Simulation summary

With r2SCAN, we obtain for Ir2InB2 [I4/mmm] a unscreened plasma energy of free electrons of 3.26 eV, a least unscreened plasma energy over polarisations of 2.93 eV, a lowest plasmon of 10.23 eV, a sunlight absorbed by an opaque piece of 54 %, a daylight through a 10 nm film of 26 % and a width of hyperbolic range of 0.00 eV. Calculations on SrCuAgSb2 [I-4m2] with r²SCAN+rVV10 yield a unscreened plasma energy of free electrons of 3.40 eV, a lowest plasmon of 12.78 eV, a sunlight absorbed by an opaque piece of 53 %, a width of hyperbolic range of 0.00 eV and a mean interband ε2 from 800 to 2500 nm of 18. Calculations on Ba2Au6InGa [C2/m] with r2SCAN yield a unscreened plasma energy of free electrons of 3.43 eV, a least unscreened plasma energy over polarisations of 2.82 eV, a plasmonic quality −ε1/ε2 at 633 nm of 0.51, a sunlight absorbed by an opaque piece of 36 %, a daylight through a 10 nm film of 32 % and a width of hyperbolic range of 0.00 eV. Calculations on RuRh4Ga5 [P4/mmm] with r2SCAN yield a unscreened plasma energy of free electrons of 4.43 eV, a least unscreened plasma energy over polarisations of 4.15 eV, a lowest plasmon of 19.57 eV, a sunlight absorbed by an opaque piece of 47 %, a daylight through a 10 nm film of 28 % and a width of hyperbolic range of 0.00 eV.